{"formula": "ScNb₄C₄H", "sg": "I4/m, #87", "case": "spin-orbit: if heavy", "xc": "r²SCAN with the coupling to phonons", "Sommerfeld coefficient γ in r2SCAN, with any correction for spin-orbit coupling [mJ/(mol K²)]": 17.32}
{"formula": "Zr2Cu2Zn15", "sg": "R-3m", "xc": "r²SCAN with the coupling to phonons", "Sommerfeld coefficient γ in r2SCAN, with any correction for spin-orbit coupling [mJ/(mol K²)]": 16.24}
{"formula": "HfZrCu", "sg": "P4/nmm, #129", "xc": "Eliashberg theory (on r²SCAN's linear response, with PBEsol's spin-orbit correction)", "Sommerfeld coefficient γ in r2SCAN, with any correction for spin-orbit coupling [mJ/(mol K²)]": 4.55, "superconducting temperature by anisotropic Eliashberg theory in r2SCAN, with any correction for spin-orbit coupling [K]": 0.0, "electron-phonon coupling λ in r2SCAN, with any correction for spin-orbit coupling": 0.34, "superconducting temperature by isotropic Eliashberg theory in r2SCAN, with any correction for spin-orbit coupling [K]": 0.0, "product of λ and the phonons' mean square energy [meV²]": 75, "logarithmic mean energy of the phonons that couple in r2SCAN, with any correction for spin-orbit coupling [meV]": 11.9}
{"formula": "In₄SbTe₃", "sg": "I4/mmm, #139", "xc": "Eliashberg theory (on r²SCAN's linear response, with PBEsol's spin-orbit correction)", "Sommerfeld coefficient γ in r2SCAN, with any correction for spin-orbit coupling [mJ/(mol K²)]": 9.25, "superconducting temperature by anisotropic Eliashberg theory in r2SCAN, with any correction for spin-orbit coupling [K]": 0.9, "electron-phonon coupling λ": 0.52, "superconducting temperature by isotropic Eliashberg theory [K]": 0.9, "London penetration depth without defects in r2SCAN, with any correction for spin-orbit coupling [nm]": 40, "coherence length without defects in r2SCAN, with any correction for spin-orbit coupling [nm]": 1184, "measured": "In4SbTe3 (NaCl type, Fm-3m): superconducting temperature 1.5 K"}
{"formula": "Y2Mg3Zn3", "sg": "R3m", "xc": "r²SCAN with the coupling to phonons", "Sommerfeld coefficient γ in r2SCAN, with any correction for spin-orbit coupling [mJ/(mol K²)]": 8.61}
{"formula": "CaY₂Te₃", "sg": "P3̄m1, #164", "xc": "Eliashberg theory (on r²SCAN's linear response, with PBEsol's spin-orbit correction)", "Sommerfeld coefficient γ in r2SCAN, with any correction for spin-orbit coupling [mJ/(mol K²)]": 8.91, "superconducting temperature by anisotropic Eliashberg theory in r2SCAN, with any correction for spin-orbit coupling [K]": 1.5, "electron-phonon coupling λ": 0.53, "superconducting temperature by isotropic Eliashberg theory in r2SCAN, with any correction for spin-orbit coupling [K]": 0.8, "London penetration depth without defects in r2SCAN, with any correction for spin-orbit coupling [nm]": 83, "coherence length without defects in r2SCAN, with any correction for spin-orbit coupling [nm]": 523}
{"formula": "Rh₂TaGa", "sg": "I4/mmm, #139", "xc": "Eliashberg theory (on r²SCAN's linear response, with PBEsol's spin-orbit correction)", "Sommerfeld coefficient γ in r2SCAN, with any correction for spin-orbit coupling [mJ/(mol K²)]": 3.36, "superconducting temperature by anisotropic Eliashberg theory in r2SCAN, with any correction for spin-orbit coupling [K]": 0.0, "electron-phonon coupling λ": 0.26, "superconducting temperature by isotropic Eliashberg theory in r2SCAN, with any correction for spin-orbit coupling [K]": 0.0, "product of λ and the phonons' mean square energy in r2SCAN, with any correction for spin-orbit coupling [meV²]": 87, "logarithmic mean energy of the phonons that couple [meV]": 14.9}
{"formula": "Sc₃C₂O", "sg": "P3̄m1, #164", "case": "spin-orbit: if heavy", "xc": "r²SCAN with the coupling to phonons", "Sommerfeld coefficient γ in r2SCAN, with any correction for spin-orbit coupling [mJ/(mol K²)]": 5.21}
{"formula": "TiNb₄Mo₃", "sg": "Pmmm, #47", "xc": "r²SCAN with the coupling to phonons", "Sommerfeld coefficient γ in r2SCAN, with any correction for spin-orbit coupling [mJ/(mol K²)]": 29.21}
{"formula": "V₁₁RuSi₄", "sg": "I4̄2m, #121", "case": "spin-orbit: if heavy", "xc": "r²SCAN with the coupling to phonons", "Sommerfeld coefficient γ in r2SCAN, with any correction for spin-orbit coupling [mJ/(mol K²)]": 73.38}
{"formula": "TaNbC₂", "sg": "R3̄m, #166", "xc": "Eliashberg theory (on r²SCAN's linear response, with PBEsol's spin-orbit correction)", "Sommerfeld coefficient γ in r2SCAN, with any correction for spin-orbit coupling [mJ/(mol K²)]": 5.80, "superconducting temperature by anisotropic Eliashberg theory in r2SCAN, with any correction for spin-orbit coupling [K]": 13.2, "electron-phonon coupling λ": 0.93, "superconducting temperature by isotropic Eliashberg theory [K]": 12.8, "spread of the superconducting gap over the Fermi surface in r2SCAN, with any correction for spin-orbit coupling [%]": 27, "London penetration depth without defects in r2SCAN, with any correction for spin-orbit coupling [nm]": 38}
{"formula": "HfTi₂Nb₄Mo", "sg": "R3m, #160", "xc": "Eliashberg theory (on r²SCAN's linear response, with PBEsol's spin-orbit correction)", "Sommerfeld coefficient γ in r2SCAN, with any correction for spin-orbit coupling [mJ/(mol K²)]": 62.64, "superconducting temperature by anisotropic Eliashberg theory in r2SCAN, with any correction for spin-orbit coupling [K]": 16.5, "electron-phonon coupling λ": 1.41, "superconducting temperature by isotropic Eliashberg theory [K]": 16.2, "spread of the superconducting gap over the Fermi surface in r2SCAN, with any correction for spin-orbit coupling [%]": 16, "London penetration depth without defects in r2SCAN, with any correction for spin-orbit coupling [nm]": 75}
{"formula": "YSc₂Zr₂N₅", "sg": "C2/m, #12", "case": "spin-orbit: if heavy", "xc": "r²SCAN with the coupling to phonons", "Sommerfeld coefficient γ in r2SCAN, with any correction for spin-orbit coupling [mJ/(mol K²)]": 6.70}
{"formula": "NaPb₇", "sg": "Fm3̄m, #225", "xc": "Eliashberg theory (on r²SCAN's linear response, with PBEsol's spin-orbit correction)", "Sommerfeld coefficient γ in r2SCAN, with any correction for spin-orbit coupling [mJ/(mol K²)]": 29.35, "superconducting temperature by anisotropic Eliashberg theory in r2SCAN, with any correction for spin-orbit coupling [K]": 8.0, "electron-phonon coupling λ in r2SCAN, with any correction for spin-orbit coupling": 2.02, "superconducting temperature by isotropic Eliashberg theory in r2SCAN, with any correction for spin-orbit coupling [K]": 7.9, "spread of the superconducting gap over the Fermi surface in r2SCAN, with any correction for spin-orbit coupling [%]": 17, "London penetration depth without defects in r2SCAN, with any correction for spin-orbit coupling [nm]": 67}
{"formula": "Hf₃ZrC₄", "sg": "Pm3̄m, #221", "xc": "Eliashberg theory (on r²SCAN's linear response, with PBEsol's spin-orbit correction)", "Sommerfeld coefficient γ in r2SCAN, with any correction for spin-orbit coupling [mJ/(mol K²)]": 2.41, "superconducting temperature by anisotropic Eliashberg theory in r2SCAN, with any correction for spin-orbit coupling [K]": 0.0, "electron-phonon coupling λ": 0.18, "superconducting temperature by isotropic Eliashberg theory in r2SCAN, with any correction for spin-orbit coupling [K]": 0.0, "product of λ and the phonons' mean square energy in r2SCAN, with any correction for spin-orbit coupling [meV²]": 466, "logarithmic mean energy of the phonons that couple [meV]": 39.5}
{"formula": "ScTi4N5", "sg": "Immm", "xc": "r²SCAN with the coupling to phonons", "Sommerfeld coefficient γ in r2SCAN, with any correction for spin-orbit coupling [mJ/(mol K²)]": 14.64}
{"formula": "Sc₅AsS₄", "sg": "Immm, #71", "xc": "r²SCAN with the coupling to phonons", "Sommerfeld coefficient γ in r2SCAN, with any correction for spin-orbit coupling [mJ/(mol K²)]": 18.35}
{"formula": "Ti2WPd", "sg": "P4/mmm", "xc": "Eliashberg theory (on r²SCAN's linear response, with PBEsol's spin-orbit correction)", "Sommerfeld coefficient γ in r2SCAN, with any correction for spin-orbit coupling [mJ/(mol K²)]": 8.43, "superconducting temperature by anisotropic Eliashberg theory in r2SCAN, with any correction for spin-orbit coupling [K]": 0.5, "electron-phonon coupling λ": 0.39, "superconducting temperature by isotropic Eliashberg theory in r2SCAN, with any correction for spin-orbit coupling [K]": 0.3, "London penetration depth without defects in r2SCAN, with any correction for spin-orbit coupling [nm]": 54, "coherence length without defects in r2SCAN, with any correction for spin-orbit coupling [nm]": 1445}